Simulation summary

We ran HSE06+D3(BJ) on a Sb-for-S substitution ($\mathrm{Sb_{S}}$) (site 4 of 7) in NbW$_3$S$_7$Se (Cm) (1 in every 14 substituted) (remark: doubtful: it includes the strain energy of another functional's geometry) and found that its substitutional energy is 2.74 eV.
When a Ca-for-La substitution ($\mathrm{Ca_{La}}$) in La$_2$Ir$_4$GaSi$_3$ (C222) (1 in every 6 substituted) is calculated with MACE-MPA-0 (machine-learned potential), the substitutional energy is 0.65 eV.
When a Bi-for-Se substitution ($\mathrm{Bi_{Se}}$) in AgInSe$_2$ (R$\bar{3}$m) (1 in every 26 substituted) is calculated with PET-OMAD-S (machine-learned potential), the substitutional energy is 1.35 eV.
We ran DFT-PBEsol on a Cs-for-K substitution ($\mathrm{Cs_{K}}$) in KIBr$_6$ (C2/m) (1 in every 4 substituted) and found that its substitutional energy is -0.24 eV.
We ran DFT-r2SCAN on a Sn-for-In substitution ($\mathrm{Sn_{In}}$) (site 3 of 3) in La$_3$In$_5$ (Cmcm) (1 in every 20 substituted) and found that its substitutional energy is -0.47 eV.
We ran r2SCAN+rVV10 on a N-for-O substitution ($\mathrm{N_{O}}$) (4-fold site) in NiCu$_3$O$_6$ (Cmmm) (1 in every 18 substituted) (remark: doubtful: it includes the strain energy of another functional's geometry) and found that its substitutional energy is 3.30 eV.
When a Ge-for-Si substitution ($\mathrm{Ge_{Si}}$) (next to 4 Pt, 3 Si and 3 Ti) in TiPtSi$_2$ (Pmn2$_1$) (1 in every 16 substituted) is calculated with DFT-PBEsol, the substitutional energy is 0.56 eV.
When Br substituting for Cl in Cs2SnCl2At2 (I4/mmm) (1 in 10) is calculated with r2SCAN-L (remark: doubtful: it includes the strain energy of another functional's geometry), the substitutional energy is 0.30 eV.
We ran DFT-HSE06 on an I-for-Te substitution ($\mathrm{I_{Te}}$) in WC-type ZrTe (1 in every 18 substituted) (remark: doubtful: it includes the strain energy of another functional's geometry) and found that its substitutional energy is 1.62 eV.
When a Cr-for-Pd substitution ($\mathrm{Cr_{Pd}}$) in TaPd$_2$ (Immm) (1 in every 18 substituted) is calculated with r2SCAN+rVV10 (remark: doubtful: it includes the strain energy of another functional's geometry), the substitutional energy is 1.47 eV.
When a Ni-for-Zr substitution ($\mathrm{Ni_{Zr}}$) in zircon-type ZrSiO$_4$ (1 in every 6 substituted) is calculated with BEEF-vdW, the substitutional energy is 12.40 eV.
We ran r2SCAN+D4 on a Cl-for-O substitution ($\mathrm{Cl_{O}}$) (6-fold site) in K$_3$NO$_3$ (I4cm) (1 in every 12 substituted) and found that its substitutional energy is -1.27 eV.
We ran DFT (LDA) on In substituting for Cu in stannite Cu2ZnGeSe4 (I-42m) (1 in 10) (remark: doubtful: it includes the strain energy of another functional's geometry) and found that its substitutional energy is 0.79 eV.
When a Ge-for-Ga substitution ($\mathrm{Ge_{Ga}}$) in Sc$_2$AgGa (P4/mmm) (1 in every 8 substituted) is calculated with DFT-HSE06, the substitutional energy is -0.18 eV.
When a Sn-for-Al substitution ($\mathrm{Sn_{Al}}$) (next to 4 P) in Ga$_3$Al$_2$P$_4$Sb (Cm) (1 in every 6 substituted) is calculated with SCAN+rVV10 (remark: doubtful: it includes the strain energy of another functional's geometry), the substitutional energy is 2.44 eV.
When Au substituting for Si in SrSiO3 (Pm-3m) (1 in 8) is calculated with DFT (LDA) (remark: doubtful: it includes the strain energy of another functional's geometry), the substitutional energy is 10.95 eV.